[r2SCAN with HSE06 band edges] AgCuHgSiSe4 (I-4, no. 82), strontium on the silver site (SrAg), at the allowed chemical potentials that minimize its formation energy (remark: further charges may be stable): formation energy for E_F in the middle of the band gap = 1.25 eV
[AM05] Au2InSn (P-6m2), 1 + 1 superlattice: mean atomic volume = 22.0 Å3/atom
[DFT (r2SCAN)] Ti4Ta2Nb2W (P-1, no. 2): stiffness coefficient c24 = 0.9 GPa, stiffness coefficient c25 = -4.5 GPa, stiffness coefficient c26 = -0.4 GPa, stiffness coefficient c34 = 3.7 GPa, stiffness coefficient c35 = 2.2 GPa, stiffness coefficient c36 = -0.9 GPa
[DFT (r2SCAN)] Ta2Co on GaN(10-10): energy per unit interface area = 0.93 J/m^2